Computed values

According to r2SCAN + spin-orbit coupling, hole-type charge carriers in Ba5Ti2N6 (space group No. 2) has a Seebeck coefficient at 600 K (doping 1e+18 per cm³) of 758 μV/K, a Seebeck coefficient at 600 K (doping 1e+19 per cm³) of 559 μV/K, a Seebeck coefficient at 600 K (doping 1e+20 per cm³) of 361 μV/K and a Seebeck coefficient at 600 K (doping 1e+21 per cm³) of 160 μV/K.
According to r2SCAN + spin-orbit coupling, n-type conduction in Au3ScO6 (space group No. 2) (remark: The undoped crystal's own electrons and holes change the coefficient by 10 μV/K or more up to 10¹⁸ per cm³ at 900 K, and the second set's often at heavier doping and lower temperature too. Those values hang on the gap, and on giving electrons and holes the same relaxation time. r2SCAN usually makes a gap too narrow. HSE06 gives these bands a gap of 2.52 eV) has a Seebeck coefficient at 600 K (doping 1e+18 per cm³) of -780 μV/K, a Seebeck coefficient at 600 K (doping 1e+19 per cm³) of -581 μV/K, a Seebeck coefficient at 600 K (doping 1e+20 per cm³) of -383 μV/K and a Seebeck coefficient at 600 K (doping 1e+21 per cm³) of -186 μV/K.
According to r2SCAN + spin-orbit coupling, hole-type charge carriers in Na3BeAlSi2O8 (space group No. 18) has a Seebeck coefficient at 600 K (doping 1e+18 per cm³) of 822 μV/K, a Seebeck coefficient at 600 K (doping 1e+19 per cm³) of 623 μV/K, a Seebeck coefficient at 600 K (doping 1e+20 per cm³) of 424 μV/K and a Seebeck coefficient at 600 K (doping 1e+21 per cm³) of 220 μV/K.
According to r2SCAN + spin-orbit coupling, hole-type charge carriers in β-Li3TaO4 has a Seebeck coefficient at 600 K (doping 1e+18 per cm³) of 850 μV/K, a Seebeck coefficient at 600 K (doping 1e+19 per cm³) of 652 μV/K, a Seebeck coefficient at 600 K (doping 1e+20 per cm³) of 454 μV/K and a Seebeck coefficient at 600 K (doping 1e+21 per cm³) of 260 μV/K.
According to r2SCAN + spin-orbit coupling, electrons in La2GaAlO6 (space group C2/m) has a Seebeck coefficient at 600 K (doping 1e+18 per cm³) of -543 μV/K, a Seebeck coefficient at 600 K (doping 1e+19 per cm³) of -346 μV/K, a Seebeck coefficient at 600 K (doping 1e+20 per cm³) of -163 μV/K and a Seebeck coefficient at 600 K (doping 1e+21 per cm³) of -44 μV/K.
According to r2SCAN + spin-orbit coupling, hole-type charge carriers in K3LiP2O7 (space group No. 20) (remark: The holes are so heavy that they may hop rather than move in bands, which the calculation assumes) has a Seebeck coefficient at 600 K (doping 1e+18 per cm³) of 821 μV/K, a Seebeck coefficient at 600 K (doping 1e+19 per cm³) of 623 μV/K, a Seebeck coefficient at 600 K (doping 1e+20 per cm³) of 424 μV/K and a Seebeck coefficient at 600 K (doping 1e+21 per cm³) of 225 μV/K.
At the HSE06 + spin-orbit coupling level, electrons in La2N2Se (space group C2/c) shows a Seebeck coefficient at 600 K (doping 1e+18 per cm³) of -636 μV/K, a Seebeck coefficient at 600 K (doping 1e+19 per cm³) of -442 μV/K, a Seebeck coefficient at 600 K (doping 1e+20 per cm³) of -269 μV/K and a Seebeck coefficient at 600 K (doping 1e+21 per cm³) of -127 μV/K.
At the r2SCAN + spin-orbit coupling level, hole-type charge carriers in SrC2-II shows a Seebeck coefficient at 600 K (doping 1e+18 per cm³) of 838 μV/K, a Seebeck coefficient at 600 K (doping 1e+19 per cm³) of 640 μV/K, a Seebeck coefficient at 600 K (doping 1e+20 per cm³) of 442 μV/K and a Seebeck coefficient at 600 K (doping 1e+21 per cm³) of 248 μV/K.
At the r2SCAN + spin-orbit coupling level, holes in AlF3 (space group Cmcm) (remark: The holes are so heavy that they may hop rather than move in bands, which the calculation assumes) shows a Seebeck coefficient at 600 K (doping 1e+18 per cm³) of 821 μV/K, a Seebeck coefficient at 600 K (doping 1e+19 per cm³) of 623 μV/K, a Seebeck coefficient at 600 K (doping 1e+20 per cm³) of 425 μV/K and a Seebeck coefficient at 600 K (doping 1e+21 per cm³) of 231 μV/K.
At the r2SCAN + spin-orbit coupling level, electrons in BeSiAsP (space group I212121) shows a Seebeck coefficient at 600 K (doping 1e+18 per cm³) of -485 μV/K, a Seebeck coefficient at 600 K (doping 1e+19 per cm³) of -292 μV/K, a Seebeck coefficient at 600 K (doping 1e+20 per cm³) of -141 μV/K and a Seebeck coefficient at 600 K (doping 1e+21 per cm³) of -69 μV/K.
According to r2SCAN + spin-orbit coupling, electrons in Ca2LuNbO6 (space group P21/c) has a Seebeck coefficient at 600 K (doping 1e+18 per cm³) of -717 μV/K, a Seebeck coefficient at 600 K (doping 1e+19 per cm³) of -520 μV/K, a Seebeck coefficient at 600 K (doping 1e+20 per cm³) of -330 μV/K and a Seebeck coefficient at 600 K (doping 1e+21 per cm³) of -165 μV/K.
According to r2SCAN + spin-orbit coupling, hole-type charge carriers in β-HfNI (remark: The undoped crystal's own electrons and holes change the coefficient by 10 μV/K or more up to 10¹⁸ per cm³ at 900 K, and the second set's often at heavier doping and lower temperature too. Those values hang on the gap, and on giving electrons and holes the same relaxation time. r2SCAN usually makes a gap too narrow. HSE06 gives these bands a gap of 1.32 eV) has a Seebeck coefficient at 600 K (doping 1e+18 per cm³) of 534 μV/K, a Seebeck coefficient at 600 K (doping 1e+19 per cm³) of 339 μV/K, a Seebeck coefficient at 600 K (doping 1e+20 per cm³) of 159 μV/K and a Seebeck coefficient at 600 K (doping 1e+21 per cm³) of 43 μV/K.